Calculated properties

| crystal | space group | functional | result |
|---|---|---|---|
| Cd3ZnSeTe3 | R3m | LDA | cell volume V (hexagonal axes, 24 atoms) 722.8 Å³ |
| ReMoO6 | Cmmm | PET-MAD-S 1.6 (machine-learned potential) | conventional cell volume 701.6 Å³; number of atoms in the cell 48 |
| ZrNi3Ga2 | P-3m1 | r²SCAN | cell volume V (6 atoms) 81.96 Å³ |
| BaSiOSe2 | P212121 | HSE | unit cell volume 516.1 Å³; number of formula units Z 4 |
| CaPt4B | P6/mmm | r²SCAN | unit cell volume (12 atoms) 194.4 Å³; volume per atom 16.20 Å³ |
| TiNi5 | F-43m | SevenNet-l3i5 (machine-learned potential) | cell volume V 281.8 Å³; number of atoms in the cell 24 |
| U3Ru4P4 | Immm | r²SCAN | volume of the conventional unit cell 352.9 Å³; number of atoms in the cell 22; volume per atom 16.04 Å³ |
| ScMg15 | P-6m2 | r²SCAN | unit-cell volume 364.0 Å³; number of atoms in the cell 16 |